Computed values

formula  symmetry  theory  remark  result
ordered Cd0.75Zn0.25S0.25Te0.25Se0.5  Amm2  PET-OMat-S+D3(BJ) (machine-learned potential)  -  unit cell volume (16 atoms) 442.0 Å³
BaCuZnAl  R3m  DFT (PBEsol)  -  unit cell volume (hexagonal axes) 278.8 Å³; number of atoms in the cell 12
Au2ZnSiS2Te2  C2  TM  doubtful: the cell isn't fully relaxed  unit cell volume 411.0 Å³; number of atoms in the cell 16
Al2Te2ClI  P1  r2SCAN+D3(BJ)  -  unit cell volume 207.7 Å³; number of formula units Z 1
Si4Sn3Ge  Pm-3m  PET-OMAD-S (machine-learned potential)  -  unit cell volume 165.5 Å³; number of formula units Z 1
TiTaNb2  P4/mmm  DFT (r2SCAN)  -  unit cell volume 71.76 Å³; number of formula units Z 1; volume per atom 17.94 Å³
Ga2AlP3  Cc  GFN1-xTB (tight binding)  -  unit cell volume 530.4 Å³; number of formula units Z 4
ordered MgGe0.5Si0.5O3  R3  DFT (PBE)  -  unit cell volume (hexagonal axes, 30 atoms) 287.0 Å³
La2AlRuO6  P4/mmm  PET-MAD-S 1.6 (machine-learned potential)  -  unit cell volume 115.5 Å³; number of atoms in the cell 10
Sn3SeS5  R3  HSE06+D3(BJ)  -  unit cell volume (hexagonal axes, 27 atoms) 601.1 Å³
GePbCSn  Pmm2  SevenNet-0 (machine-learned potential)  doubtful: it relaxed to a cell whose proportions differ from the given one's by over 8%  unit cell volume 96.74 Å³; number of atoms in the cell 4
Cd6SnO8  Fm-3m  hybrid DFT (HSE06)  -  unit cell volume 822.6 Å³; number of atoms in the cell 60
hafnium oxide (HfO2)  P3121  PET-MAD-S 1.6 (machine-learned potential)  -  unit cell volume (Z = 3) 194.7 Å³
BaMg2As2  I4/mmm  r2SCAN+rVV10  -  unit cell volume (10 atoms) 255.2 Å³; volume per atom 25.52 Å³
Sc3Sb2S  Immm  SOGGA11  -  unit cell volume (Z = 2) 280.6 Å³
Au2Al  P63/mmc  EAM (force field)  -  unit cell volume 104.4 Å³; number of formula units Z 2
Fe4CoB2P  I4/mcm  DFT (PBE)  -  unit cell volume (32 atoms) 299.8 Å³
MgOsO4  P2/c  hybrid DFT (HSE06)  -  unit cell volume (12 atoms) 129.9 Å³; volume per atom 10.82 Å³
Cs3VO(CO3)(O2)2  Cm  DFT (r2SCAN)  -  unit cell volume 493.7 Å³; number of atoms in the cell 26
HfZr4N5  I4/mmm  DFT (PBEsol)  -  unit cell volume 234.2 Å³; number of formula units Z 2
CdHgTe2  P3m1  DFT (PBEsol)  -  unit cell volume 137.8 Å³; number of atoms in the cell 4
Sc3Mn4Ge4  Immm  DFT (r2SCAN)  -  unit cell volume 375.5 Å³; number of atoms in the cell 22
GeSi6C  R3m  DFT (r2SCAN)  -  unit cell volume (hexagonal axes, Z = 3) 435.5 Å³
MoSb2O6  P-1  r2SCAN+rVV10  -  unit cell volume 501.5 Å³; number of formula units Z 4